Calculated properties

| formula | symmetry | functional | remark | result |
|---|---|---|---|---|
| Fe$_5$Rh$_4$Cu | P4/m | PBEsol | another spin order may be lower | total spin moment 19.49 μB/formula unit |
| Ti$_{11}$Pt$_4$Zn$_9$ | Cmmm | r2SCAN | - | net magnetic moment 0.00 μB/formula unit |
| Zr$_6$RhCu$_5$ | Cmmm | r2SCAN | - | magnetic moment 2.60 μB per formula unit |
| Ni$_5$Si | Cmmm | HSE06 | - | magnetic moment 3.26 μB/formula unit |
| Li$_2$PtP$_2$ | P2$_1$/c | r2SCAN+rVV10 | - | total spin moment per formula unit 0.00 μB |
| SrLaFe$_2$O$_5$ | Pmc2$_1$ | r2SCAN | another spin order may be lower | total magnetic moment 1.00 μB/formula unit |
| Cd$_2$ZnTe$_2$Se | I$\bar{4}$m2 | r2SCAN+rVV10 | - | magnetic moment 0.00 μB/formula unit |
| SnMoO$_4$ | P2$_1$3 | r2SCAN+rVV10 | - | net magnetic moment per formula unit 0.00 μB |
| Cr$_2$AlNbTe$_6$ | R3 | LAK | another spin order may be lower | magnetic moment per formula unit 3.84 μB |
| CuCr$_2$IO$_6$ | R3 | HSE06 | another spin order may be lower | magnetic moment per formula unit 6.0 μB |
| ZrMnFe | P3m1 | r2SCAN | - | net magnetic moment per formula unit 0.00 μB |
| FeCo$_4$Ga | P3m1 | r2SCAN | - | magnetic moment 9.83 μB per formula unit |
| Nd$_2$Pd$_3$Sb$_4$ | P6$_3$/mcm | r2SCAN+rVV10 | 4f moments left out | total spin moment per formula unit 0.00 μB |
| CsCl-type barium selenide | - | r2SCAN+rVV10 | - | total magnetic moment 0.00 μB per formula unit |
| CoNiCu | P4mm | SCAN+rVV10 | another spin order may be lower | total magnetic moment per formula unit 2.39 μB |
| C$_{15}$H$_7$N$_5$Se | P2$_1$ | r2SCAN+D4 | - | total spin moment 0.00 μB per formula unit |